r2SCAN+rVV10 gives the P3121 AlAsO4(0001)/P-3m1 SnS2(0001) interface a work of interfacial separation of 0.322 J/m2, a shortest nearest-neighbour distance across the interface of 2.45 angstrom and an interface dipole Δ of 0.576 eV.
r2SCAN+rVV10 gives the Fm-3m CaF2(111)/P4mm PbTiO3(100) interface, fit 2 a work of interfacial separation of 0.837 J/m2, a shortest nearest-neighbour distance across the interface of 2.01 angstrom and an interface dipole Δ of -0.312 eV.
r2SCAN+rVV10 predicts that the Fm-3m Ba2MgWO6(110)/Fm-3m SrF2(110) interface has a work of interfacial separation of 0.960 J/m2, a shortest nearest-neighbour distance across the interface of 2.00 angstrom and an interface dipole Δ of 2.12 eV.
r2SCAN+rVV10 predicts that the Pm-3m NbO(100)/Fm-3m Rb2O(100) interface (remark: this method failed a lab check: work of separation) has a work of interfacial separation of 0.31 J/m2.
r2SCAN+rVV10 gives the I4/mcm Ba3SiO5(001)/R-3c Ga2O3(01-12) interface a work of interfacial separation of 1.28 J/m2, a shortest nearest-neighbour distance across the interface of 1.81 angstrom and an interface dipole Δ of -2.79 eV.
r2SCAN+rVV10 gives the Pnma MoGe2(001)/P63/mmc Ti3SiC2(0001) interface a work of interfacial separation of 3.85 J/m2, a shortest nearest-neighbour distance across the interface of 2.51 angstrom and a work function of the film minus that of the substrate of -0.55 eV.
r2SCAN+rVV10 predicts that the Im-3m Na(111)/R-3m Bi(0001) interface has a work of interfacial separation of 0.623 J/m2, a shortest nearest-neighbour distance across the interface of 3.08 angstrom and a work function of the film minus that of the substrate of -1.45 eV.
r2SCAN+rVV10 predicts that the Im-3m Ir3Ge7(110)/P-4m2 InGaSb2(100) [zincblende (110)] interface (remark: this method failed a lab check: work of separation) has a work of interfacial separation of 1.33 J/m2.